First-principles data

PBEsol predicts that SnGe₂SiO₈ (space group P2/m) has a K0 of 231 GPa. r²SCAN gives RbSr(CO₃)F (space group P6̄m2) a splitting of the top two valence bands of 1.17 eV. r2SCAN+U+rVV10 predicts that NaNi₂AlO₆ (space group C2/m) has a modulus of rigidity of 50 GPa and a Young's modulus (Y) of 125 GPa. r²SCAN gives CaRh₂Sn (space group Fm3̄m) a L* value of 74, an a* value of -3, a yellowness (b*) of -6 and a CIE 1976 a,b chroma of 7. r2SCAN+rVV10 gives non-crystalline 90.3SiO₂·7.2TiO₂·2.6Al₂O₃ (remark: a learned potential made the glass; this method failed its lab check; its conductivities tend to be low) a kAF (T = 300 K) of 0.927 W/mK and a Dth at room temperature of 0.548 mm²/s. r²SCAN predicts that LaRuSn3 (space group Pm-3n) has a K0 of 95 GPa. HSE06 predicts that a 2D slab of Ge₂Bi₂Se₅ (+1% in-plane biaxial strain) (remark: doubtful: the cell may not be fully relaxed) has an electron affinity χ of 4.93 eV. r²SCAN gives La₄CoSnBi (space group Cmcm) an interband ε2 at 0.5 eV of 41, an interband ε2 at 0.75 eV of 23, an interband ε2 at 1 eV of 19, an interband ε2 at 1.25 eV of 18, an interband ε2 at 1.5 eV of 19 and an interband ε2 at 2 eV of 16. r2SCAN+U gives BaSrCuO₃ (space group C2/m) a calculated Eg (direct) of 1.66 eV. HSE06 predicts that PbPtO4 (space group P2/m) (on the lattice of SnPtO4) has a calculated band-gap energy of 1.76 eV. r2SCAN+rVV10 gives non-crystalline 86TiO₂·7.5Nb₂O₅·6.5PbO (remark: a learned potential made the glass) a Cahill-Pohl lower limit to the thermal conductivity at room temperature of 1.1 W/mK, a high-temperature limit of the Cahill-Pohl minimum thermal conductivity of 1.3 W/mK, a vL of 5.94 km s⁻¹ and a transverse sound velocity of 3.18 km s⁻¹. r2SCAN+rVV10 predicts that CoNbTe₂ (space group P3m1) has a Co–Nb nearest-neighbor distance of 2.45 Å and a Co–Te nearest-neighbor distance of 2.51 Å.